Crystal	Space group	System	Theory	Remark	Result
Ag2 O2 Sr1	No. 15	-	DFT (r2SCAN)	doubtful	volume 16.7 Å³/atom
Ba2 Mg1 S5 Sn1	No. 36	-	r2SCAN+rVV10	-	average Bader volume of Ba 25.7 Å³; average Bader volume of Mg 6.3 Å³; average Bader volume of Sn 17.9 Å³; average Bader volume of S 31.5 Å³
alpha-molybdenum digermanide	-	(101) face	DFT (r2SCAN)	-	surface energy σ 1.83 J m-2
As1 Br2 Y2	No. 166	-	Meep, on r2SCAN	-	wire grid polarizer contrast ratio at 193 nm 39.9 dB; optical transmission through the wire-grid polarizer (WGP) at 193 nm 26 %